manganese vanadium oxide (MnV4O12) [C2], T = 300 K
functional: r2SCAN+U
isochoric heat capacity: 2.18 MJ/(m³ K)

K2Ni(CO3)2·4H2O [P2_1/c], T = 300 K
functional: r2SCAN+U+rVV10
isochoric heat capacity: 2.21 MJ/(m³ K)